Simulation summary

Mn5In (Cmmm)
functional: PET-OMat-S (machine-learned potential)
unit cell volume (Z = 2): 155.6 Å³

C4Si3Ta (P3m1)
functional: DFT-PBE
unit cell volume: 91.64 Å³
number of formula units Z: 1

SrLa (P-6m2)
functional: PET-MAD-S 1.6 (machine-learned potential)
volume of the conventional unit cell: 85.15 Å³
number of formula units Z: 1
volume per atom: 42.57 Å³

Mo3S5SeTe2W (Pm)
functional: optB88-vdW
unit cell volume (12 atoms): 252.5 Å³

GeSnO4 (P21/c)
functional: DFT-PBE
unit cell volume: 133.3 Å³
number of formula units Z: 2

AsPSc2 (R-3m)
functional: DFT (LDA)
unit cell volume (hexagonal axes): 220.3 Å³
number of formula units Z: 3

Al2Cu3Y (Cmmm)
functional: DFT-PBEsol
unit-cell volume: 185.0 Å³
number of atoms in the cell: 12

Be2Pd (I4/mmm)
functional: DFT-r2SCAN
cell volume V (Z = 2): 62.04 Å³

C2SiTi (R3m)
functional: DFT-PBEsol
unit cell volume (hexagonal axes): 139.1 Å³
number of atoms in the cell: 12
volume per atom: 11.59 Å³

Hg3Se2Te (P63mc)
functional: DFT-PBEsol
cell volume: 370.6 Å³
number of atoms in the cell: 12
volume per atom: 30.89 Å³

Zn4Si2O7(OH)2·H2O (Imm2)
functional: DFT-HSE06
unit-cell volume (40 atoms): 466.4 Å³

BiO3Sm (C2/m)
functional: DFT-r2SCAN
unit-cell volume (20 atoms): 309.0 Å³
volume per atom: 15.45 Å³